Formula & Space group & observed & Functional & Remark & Result \\
\hline
a-Sn–In–Zn–O (23.5 at.% Sn, 8.7 at.% In, 4 at.% Zn and 63.9 at.% O) & - & - & r²SCAN+rVV10 & a learned potential made the glass & vibrational entropy at room temperature 2.48 k_B per atom; zero-point energy (ZPE) 66.0 meV per atom \\
Fe2CoAl & F-43m & - & DFT-r2SCAN & - & energy above the hull (EAH) 69 meV per atom; crystal binding energy relative to isolated atoms 4.63 eV atom⁻¹; density of states at the Fermi level 0.80 per eV per atom; γ_band 7.52 mJ/(mol K²); crystal density 7.04 g/cm3 \\
PuBr3-type AmBr3 & - & density = 6.79 g/cm³ (orthorhombic, 298 K) & r²SCAN+rVV10 & - & energy above the hull (EAH) 0.0 meV per atom; crystal binding energy relative to isolated atoms 3.61 eV atom⁻¹; density of states at the Fermi level 0.11 per eV per atom; γ_band 1.00 mJ/(mol K²); crystal density 6.80 g/cm3; E_form (SOC) -1.861 eV atom⁻¹ \\
La2Au4GeBi & P-3m1 & - & DFT-r2SCAN & - & energy above the hull (EAH) 87 meV per atom; crystal binding energy relative to isolated atoms 4.17 eV atom⁻¹; density of states at the Fermi level 0.40 per eV per atom; γ_band 7.60 mJ/(mol K²); crystal density 11.59 g/cm3; E_form (SOC) -0.703 eV atom⁻¹ \\
monoclinic Ca3Pd7Bi4 intermetallic & C2/m, monoclinic & - & DFT-r2SCAN & - & energy above the hull (EAH) 6 meV per atom; crystal binding energy relative to isolated atoms 3.75 eV atom⁻¹; density of states at the Fermi level 0.41 per eV per atom; γ_band 13.4 mJ/(mol K²); crystal density 9.26 g/cm3; E_form (SOC) -0.569 eV atom⁻¹ \\
orthorhombic ordered Pd2Sb0.5As0.5 & Cmc21, orthorhombic & - & DFT-r2SCAN & - & energy above the hull (EAH) 0.0 meV per atom; crystal binding energy relative to isolated atoms 4.05 eV atom⁻¹; density of states at the Fermi level 0.27 per eV per atom; γ_band 1.89 mJ/(mol K²); crystal density 10.36 g/cm3; E_form (SOC) -0.411 eV atom⁻¹ \\
tetragonal Ba2Ca2BiAsO & I4mm, tetragonal & - & r²SCAN+rVV10 & - & phonon entropy at 50 K 40.6 J/(mol K); phonon entropy at 100 K 108.5 J/(mol K); phonon entropy at 200 K 206.5 J/(mol K); phonon entropy at 298 K 270.9 J/(mol K); phonon entropy at 600 K 389.9 J/(mol K); phonon entropy at 1000 K 478.1 J/(mol K) \\
cubic vanadium palladium nitride (V3PdN) & Pm-3m, cubic & - & PET-OMAD-S (machine-learned potential) & - & lowest Γ-point phonon frequency excluding acoustic modes (imaginary reported as negative) 169.4 cm^-1; average linear CTE at room temperature 7.671 ppm/K; macroscopic Grüneisen parameter at room temperature 1.833; constant-pressure heat capacity at room temperature 104.40 J/(mol K); absolute entropy at 298.15 K 126.20 J/(mol K) \\
cubic cobalt nickel silicide (CoNi3Si8) & Pm-3m, cubic & - & PBEsol+DMFT at 600 K with a fixed double counting & - & magnetic-ion PDOS normalized to the total DOS at the poorer DMFT gap edge (0 when the gap is absent or determined by a wide band) 0.00 %; electronic heat capacity coefficient by DMFT 5 mJ/(mol K²) \\
orthorhombic strontium lutetium copper sulfide (SrLuCuS3) & Cmcm, orthorhombic & - & DFT-PBEsol & - & lowest Γ-point phonon frequency excluding acoustic modes (imaginary reported as negative) 53.13 cm^-1; average linear CTE at room temperature 14.53 ppm/K; macroscopic Grüneisen parameter at room temperature 1.458; constant-pressure heat capacity at room temperature 141.90 J/(mol K); absolute entropy at 298.15 K 199.80 J/(mol K) \\
orthorhombic NbWPtAl5 intermetallic & Pmm2, orthorhombic & - & PBEsol+DMFT & - & γel 7.040 mJ/(mol K²) \\
tetragonal TaPt9Sn2 intermetallic & P4/mmm, tetragonal & - & DFT-r2SCAN & - & energy above the hull (EAH) 14 meV per atom; crystal binding energy relative to isolated atoms 5.97 eV atom⁻¹; density of states at the Fermi level 0.29 per eV per atom; γ_band 8.3 mJ/(mol K²); crystal density 18.65 g/cm3; E_form (SOC) -0.473 eV atom⁻¹ \\